{"formula": "CaMgPtGa2", "sg": "Imm2, orthorhombic", "xc": "r2SCAN", "E_f [eV atom⁻¹]": -0.69}
{"formula": "Dy4Te3S4", "sg": "C2/m, monoclinic", "xc": "r²SCAN+rVV10", "E_f [eV atom⁻¹]": -2.00}
{"formula": "CsY2H7", "sg": "Cmmm, orthorhombic", "xc": "PBEsol", "E_f [eV atom⁻¹]": -0.41}
{"formula": "Ti2CN", "sg": "R-3m, rhombohedral", "xc": "r2SCAN", "E_f [eV atom⁻¹]": -1.50}
{"formula": "Sr2Ag3Ga", "sg": "Pmm2, orthorhombic", "xc": "r2SCAN", "E_f [eV atom⁻¹]": -0.32}
{"formula": "CsRb2At3", "sg": "P-3m1", "xc": "r2SCAN", "E_f [eV atom⁻¹]": -1.78}
{"formula": "Ga2GeO5", "sg": "Pnnm, orthorhombic", "xc": "r2SCAN", "E_f [eV atom⁻¹]": -1.97}
{"formula": "Sr2GaRhO5", "sg": "Cmc2_1, orthorhombic", "xc": "r2SCAN", "E_f [eV atom⁻¹]": -2.22}
{"formula": "Na5LiAl2F12", "sg": "R3, rhombohedral", "xc": "r2SCAN", "E_f [eV atom⁻¹]": -3.40}
{"formula": "La4Sn3", "sg": "R-3, rhombohedral", "xc": "PBEsol", "E_f [eV atom⁻¹]": -0.76}
{"formula": "AuV2O6", "sg": "Ibam, orthorhombic", "xc": "r²SCAN+U", "E_f [eV atom⁻¹]": -1.72}
{"formula": "Ca5SnS6", "sg": "C2/m, monoclinic", "xc": "r2SCAN", "E_f [eV atom⁻¹]": -2.10}
{"formula": "ScTi2W2MoC6", "sg": "R3m, rhombohedral", "xc": "r2SCAN", "E_f [eV atom⁻¹]": -0.55}
{"formula": "NiAuCo3In", "sg": "P-6m2, hexagonal", "xc": "HSE06", "remark": "doubtful: it includes the strain energy of another functional's geometry", "E_f [eV atom⁻¹]": 0.00}
{"formula": "InHSe", "sg": "P-1, triclinic", "xc": "r²SCAN+D3(BJ)", "E_f [eV atom⁻¹]": -0.43}
{"formula": "MgCd4Se3S2", "sg": "C2, monoclinic", "xc": "r²SCAN+D4", "remark": "doubtful: it includes the strain energy of another functional's geometry", "E_f [eV atom⁻¹]": -0.93}
{"formula": "RhIn2", "sg": "P-62m, hexagonal", "xc": "r2SCAN", "E_f [eV atom⁻¹]": -0.34}
{"formula": "W2Co3Cu", "sg": "R-3m, rhombohedral", "xc": "PBEsol", "E_f [eV atom⁻¹]": 0.09}
{"formula": "Ti3Ru2Ir3Si2O20", "sg": "Cmm2, orthorhombic", "xc": "r²SCAN+U", "E_f [eV atom⁻¹]": -2.12}
{"formula": "CuInSiGeO6", "sg": "R3, rhombohedral", "xc": "PBEsol", "E_f [eV atom⁻¹]": -1.60}
{"formula": "Ba2NiCoN2", "sg": "Pmmm", "xc": "r2SCAN", "E_f [eV atom⁻¹]": -0.48}
{"formula": "In7P2As3Sb2", "sg": "Cm", "xc": "PET-OMat-S (machine-learned potential)", "E_f [eV atom⁻¹]": -0.18}
{"formula": "Sr2PtSi3", "sg": "Fmmm", "xc": "r2SCAN", "E_f [eV atom⁻¹]": -0.82}
{"formula": "GeSbAsSe5", "sg": "C2, monoclinic", "xc": "r²SCAN+rVV10", "E_f [eV atom⁻¹]": -0.23}